Calculated properties

According to r2SCAN, Zn₂Au₄Ag₅ in P1̄ has a density of 13.12 g/cm³, an energy above competing phases of 28 meV/atom, a cohesive energy of 2.91 eV/atom and a states at Fermi level of 0.26 per eV per atom.

At the r2SCAN level, Sn₃Pt₂MgSr₂ in Cm shows a shear modulus of 33.5 GPa, a Young's modulus of 84.3 GPa, a Poisson ratio of 0.26, a density of 7.99 g/cm³, a hydrostatic bulk modulus of 55.3 GPa and a universal anisotropy index of 0.76.

At the r2SCAN level, AlGa₂Sc₃ in P4/mmm shows a quadrupole coupling size (Al) of 0.275 MHz and a highest NQR line (Al) of 0.083 MHz.

At the r2SCAN level, Sn₂Ir₃Ba in P6/mmm shows a volume of 21.0 Å³/atom.

At the r2SCAN level, Sn₂BeMgP₄ in I4̄ (at T = 300 K) shows a lattice thermal conductivity (a) of 21 W/(m K), a lattice thermal conductivity (b) of 21 W/(m K) and a lattice thermal conductivity (c) of 20 W/(m K).

According to r2SCAN, LiPr2OsO6 in P21/c (remark: 4f moments left out) has a largest atomic moment of 1.34 μB, a magnetisation of 0.00 T and a lead of parallel spins over the best other order of -21 meV per magnetic atom.

According to r2SCAN, Cr₈ZnCu₃Se₁₆ in R3m (at T = 300 K) (remark: metallic, and in good metals electrons carry most of the heat; the lattice part leaves out scattering by electrons, so may be too high) has a lattice thermal conductivity of 10 W/(m K), an isotopically pure lattice thermal conductivity of 10 W/(m K), a lattice thermal conductivity in 100 nm grains of 5.1 W/(m K), a lattice thermal diffusivity of 5.3 mm²/s, an isochoric heat capacity of 1.93 MJ/(m³ K) and a heat capacity weighted anharmonic linewidth percent of frequency of 0.67.

According to r2SCAN and r2SCAN+rVV10, LaSrPSe in R3m has a static dielectric constant of 17.6.

According to r2SCAN, Al₃Rh₂Mn in P4/mmm ((110) in-plane biaxial strain of +3%, no out-of-plane cell relaxation) has a density of states within about 0.2 eV of the Fermi level of 0.312 states/eV per atom, a spin polarisation near the Fermi level of -19.52 %, a largest spin moment on one atom of 3.304 μB, an energy relative to the unstrained cell of 24.47 meV/atom and a mean in-plane stress, positive in tension of 8.973 GPa.

At the TASK level, FeNiSe4 in P21/c shows a net magnetic moment of 0.20 μB/atom.

According to r2SCAN, Rh₆LaSiAs₃ in P6̄m2 has a field gradient Vzz (As) of 5.01 ×10²¹ V/m², a field gradient's asymmetry (As) of 0.42, a quadrupole coupling size (As) of 37.7 MHz and a highest NQR line (As) of 19.4 MHz.

At the isotropic Eliashberg theory in r2SCAN level, HfTiN in Pmn21 shows a superconducting temperature by isotropic Eliashberg theory of 1.0 K.

According to PBEsol, Mg₂KRbP₂ in P4mm has a volume of 25.3 Å³/atom.

At the r2SCAN with HSE06 band edges level, Rb-site Ba in YRbO₂ in R3̄m (at the defect's most favorable μ limit) (remark: further charges may be stable) shows a formation energy with Fermi level at valence band top (charge +1) of -2.78 eV.

At the r2SCAN level, LaNaK₂F₆ in P2₁/c shows a mean electron effective mass of 0.59 m_e.

According to r2SCAN, A15 OsMo₃ has a resistivity rise at 300 K of 0.35 % per K, a resistivity at 77 K of 12 μΩ cm, a resistivity of 8nm wire along best of three axes at 300 K of 72 μΩ cm, a current weighted mean free path at 300 K of 1.4 nm, a Drude lifetime at 300 K of 2.8 fs and an electronic thermal conductivity by Wiedemann Franz at 300 K of 11 W/(m K).

According to r2SCAN+rVV10, Zn3MnCr8Te16 in R3m has a sizes of spin moments (with spin-orbit coupling, Mn) of 4.23 μB, a sizes of spin moments (with spin-orbit coupling, Cr) of 3.16 μB and a net spin moment (with spin-orbit coupling) of 29.01 μB per formula unit.

According to r2SCAN+rVV10, ruthenium(0001) on top of cadmium telluride (110) (remark: this method failed a lab check: work of separation) has a work of separation of 1.69 J/m².

According to r2SCAN, Al₃MnLa₃Ge₂ in P6̄2m has a states at the Fermi level per eV per atom of its element (La 5d) of 0.57, a states at the Fermi level per eV per atom of its element (La 4f) of 0.059, a states at the Fermi level per eV per atom of its element (Mn 3d) of 0.73, a states at the Fermi level per eV per atom of its element (Al 3p) of 0.18, a states at the Fermi level per eV per atom of its element (Ge 4s) of 0.015 and a states at the Fermi level per eV per atom of its element (Ge 4p) of 0.17.

According to r2SCAN+rVV10 with HSE06 band edges, Fm-3m InTe(100) on R-3c GaF3(11-20) (remark: this method failed a lab check: a barrier's change between two metals on one substrate) has an electron barrier of 0.690 eV and a hole barrier of 7.07 eV.

At the r2SCAN+rVV10 level, LiZnTiWO6 in R3 shows a calculated least direct gap of 0.38 eV.

At the r2SCAN+U level, a (113)-oriented VMnBiO₅ surface in P1̄ (outermost layer Bi0.5O (out of VMnBiO5), subsurface half a layer of VMnBiO5, Bi0.5MnVO4 (out of VMnBiO5) and VMnBiO5) shows a surface energy of 0.72 J/m2.

According to PBEsol, zirconium nickel stannide half-Heusler has a bulk modulus of 135 GPa.

According to HSE06, C₁₄H₁₅N₃O₄ in P1̄ has a calculated least direct gap of 2.63 eV and a calculated band gap with spin-orbit coupling of 2.62 eV.